Computed values

VCr2 (I4/mmm) was studied in DFT (r2SCAN), where its slope of ln(magnetic moment) vs. ln(volume) equals 3.18 and its bulk modulus equals 114 GPa.
La6PdGe2 (P-62m) was studied in DFT (r2SCAN), where its slope of ln(magnetic moment) vs. ln(volume) equals 6.18 and its bulk modulus equals 46.2 GPa.
MgMnSbO6 (P-31c) was studied in r2SCAN+U, where its slope of ln(magnetic moment) vs. ln(volume) equals 0.45 and its bulk modulus equals 129 GPa.
Within DFT (r2SCAN), Ti2Nb2Co (I4/mmm) is found to have a slope of ln(magnetic moment) vs. ln(volume) of 2.25 and a bulk modulus of 148 GPa.
Within DFT (r2SCAN), Co7Al3 (C2/m) is found to have a slope of ln(magnetic moment) vs. ln(volume) of 0.71 and a bulk modulus of 180 GPa.
Within DFT (r2SCAN), La3PdSi3 (C2/m) is found to have a slope of ln(magnetic moment) vs. ln(volume) of 0.74 and a bulk modulus of 73.6 GPa.
Within DFT (r2SCAN), MnNiIr2 (P4/mmm) is found to have a slope of ln(magnetic moment) vs. ln(volume) of 0.99 and a bulk modulus of 262 GPa.
SrFeGe3 (I4mm) was studied in DFT (r2SCAN), where its slope of ln(magnetic moment) vs. ln(volume) equals 1.41 and its bulk modulus equals 69.2 GPa.